{"compound": "BaAg2S2", "space_group": "I41/amd", "method": "r2SCAN+rVV10", "elastic constant (C11) [GPa]": 71.2, "elastic constant (C12) [GPa]": 11.2, "elastic constant (C13) [GPa]": 28.2, "elastic constant (C33) [GPa]": 114, "elastic constant (C44) [GPa]": 7.9, "elastic constant (C66) [GPa]": 8.0}
{"compound": "K2Ag2ThTe4", "space_group": "C2/m", "method": "HSE06 hybrid DFT", "calculated band gap [eV]": 1.12}
{"compound": "HfMoNiSi2", "space_group": "I-4m2", "method": "GGA-PBEsol", "lowest optical phonon at the zone centre (negative if imaginary) [cm⁻¹]": 75.61}
{"compound": "YAuAgMg", "space_group": "F-43m", "method": "PET-OMat-S (machine-learned potential)", "lowest optical phonon at the zone centre (negative if imaginary) [cm⁻¹]": 58.53}
{"compound": "hexagonal RaAlBO3F2", "space_group": "P6_3/m", "method": "HSE06 hybrid DFT", "calculated least direct gap [eV]": 7.93, "calculated band gap with spin-orbit coupling [eV]": 7.70, "calculated least direct gap with spin-orbit coupling [eV]": 7.86}
{"compound": "6H-perovskite Ir2NiBa3O9", "method": "r2SCAN meta-GGA", "site moments (Ni) [μB]": 1.73, "site moments (Ir) [μB]": 0.82}
{"compound": "MgSn", "space_group": "P4/mmm", "method": "Eliashberg theory (on r2SCAN's linear response, with PBEsol's spin-orbit correction)", "coherence length without defects in r2SCAN, with any correction for spin-orbit coupling [nm]": 239, "product of λ and the phonons' mean square energy [meV²]": 106.1, "logarithmic mean energy of the phonons that couple in r2SCAN, with any correction for spin-orbit coupling [meV]": 7.9}
{"compound": "tetragonal HfBa2O2S2", "space_group": "I4/mmm", "method": "r2SCAN meta-GGA", "field gradient Vzz (Ba) [×10²¹ V/m²]": 7.81, "field gradient's asymmetry (Ba)": 0.00, "quadrupole coupling size (Ba) [MHz]": 44.6, "highest NQR line (Ba) [MHz]": 22.3, "field gradient Vzz (Hf) [×10²¹ V/m²]": 14.2, "field gradient's asymmetry (Hf)": 0.00}
{"compound": "Al(110)/BaSnO3(110), lattice match 4", "method": "r2SCAN+rVV10", "remark": "this method failed a lab check: work of separation", "work of separation [J/m²]": 2.50}
{"compound": "monoclinic MnCr3P4O16", "space_group": "Pm", "method": "r2SCAN+U", "bulk modulus [GPa]": 82}
{"compound": "monoclinic ZnPd4Mn", "space_group": "C2/m", "method": "r2SCAN meta-GGA", "plasma frequency [eV]": 5.22, "rms Fermi velocity [×10⁵ m/s]": 6.94, "resistivity times mean free path [×10⁻¹⁶ Ω m²]": 13.0, "lowest plasma frequency [eV]": 5.05, "highest plasma frequency [eV]": 5.52, "resistivity times mean free path along best axis [×10⁻¹⁶ Ω m²]": 11.6}
{"compound": "orthorhombic InBiTe", "space_group": "Pnma", "system": "600 K", "method": "r2SCAN+rVV10", "lattice thermal conductivity [W/(m K)]": 1.1, "isotopically pure lattice thermal conductivity [W/(m K)]": 1.1, "lattice thermal conductivity in 100 nm grains [W/(m K)]": 0.83, "lattice thermal diffusivity [mm²/s]": 0.94, "isochoric heat capacity [MJ/(m³ K)]": 1.19, "heat capacity weighted anharmonic linewidth percent of frequency": 2.7}
{"compound": "In24.8Zn8.9W5O61.2 glass", "method": "r2SCAN+rVV10", "remark": "a learned potential made the glass", "density [g/cm³]": 6.79}
{"compound": "triclinic BiAs2S4", "space_group": "P1", "method": "r2SCAN and r2SCAN+rVV10", "refractive indices for light polarised (at θ = 51° from z and φ = 98° from x)": 2.883, "refractive indices for light polarised (at θ = 78° from z and φ = −162° from x)": 3.092, "refractive indices for light polarised (at θ = 41° from z and φ = −58° from x)": 3.278}
{"compound": "B4 ZnO", "system": "N substituting for O (N_O)", "method": "r2SCAN with HSE06 band edges", "zero phonon line (hole capture at charge -1) [eV]": 1.57, "relaxation energy (hole capture at charge -1) [eV]": 0.41, "mean phonon energy (hole capture at charge -1) [meV]": 46, "lower bound on the Huang Rhys factor (hole capture at charge -1)": 8.9, "classical barrier to nonradiative capture (hole capture at charge -1) [eV]": 0.82, "emission peak if radiative (hole capture at charge -1) [eV]": 1.16}
{"compound": "(Zr0.79Si0.21)O2 glass", "method": "r2SCAN meta-GGA", "remark": "a learned potential made the glass", "static dielectric constant": 19.157}
{"compound": "orthorhombic Bi2O3", "space_group": "Pbcn", "method": "HSE06 hybrid DFT", "calculated band gap [eV]": 2.97, "experimental value": "Bi2O3 (phase not stated): band gap = 2.8 eV (300 K, direct)"}
{"compound": "tetragonal Ni3CoCa2As4", "space_group": "P-4m2", "method": "r2SCAN + SOC", "orbital moments (spins along c, Co) [μB]": 0.073, "orbital moments (spins along a, Co) [μB]": 0.071}
{"compound": "triclinic Ti6Bi7YO24", "space_group": "P1", "method": "r2SCAN meta-GGA", "electrons per atom (filled shells, Y 4d)": 1.1, "band centre from the valence band top (filled shells, Y 4d) [eV]": -3.12, "electrons per atom (filled shells, Bi 6s)": 1.8, "band centre from the valence band top (filled shells, Bi 6s) [eV]": -8.16, "electrons per atom (filled shells, Bi 6p)": 1.3, "band centre from the valence band top (filled shells, Bi 6p) [eV]": -3.79}
{"compound": "orthorhombic MnCr5Nb6", "space_group": "Immm", "method": "r2SCAN meta-GGA", "magnetisation [T]": 0.24, "spin polarisation at Fermi level [%]": -60}
{"compound": "Tl2Ag5F12", "space_group": "P-1", "method": "HSE06 hybrid DFT", "calculated band gap [eV]": 1.80}
{"compound": "Hf2ZrTi3N6", "space_group": "C2/m", "system": "at 3 GPa", "method": "r2SCAN meta-GGA", "longest distance from N to its first shell of neighbours [Å]": 2.249, "change in volume [%]": -1.078}
{"compound": "orthorhombic ZnY2S4", "space_group": "Pnma", "method": "G0W0 with the Wannier-Mott model (from r2SCAN)", "remark": "with the binding by the Wannier-Mott model", "calculated optical gap by G0W0 and the Bethe-Salpeter equation [eV]": 3.84, "energy of the lowest direct exciton by G0W0 and the Bethe-Salpeter equation [eV]": 3.84}
{"compound": "monoclinic LaN2", "space_group": "C2/c", "method": "r2SCAN meta-GGA", "elastic constant (C44) [GPa]": 69.7, "elastic constant (C55) [GPa]": 55.3, "elastic constant (C66) [GPa]": 38.1, "elastic constant (C15) [GPa]": -32.2, "elastic constant (C25) [GPa]": 19.4, "elastic constant (C35) [GPa]": -3.7}